## orthorhombic YCu5S4 (space group Immm, #71)
DFT (r2SCAN) results
mean Bader charge (Y): 1.93 e
mean Bader charge (Cu): 0.49 e
mean Bader charge (S): -1.09 e

## Ag3IrCl2F6 (space group C2/m)
DFT (r2SCAN) results
mean Bader charge (Ag): 0.77 e
mean Bader charge (Ir): 2.32 e
mean Bader charge (Cl): -0.50 e
mean Bader charge (F): -0.61 e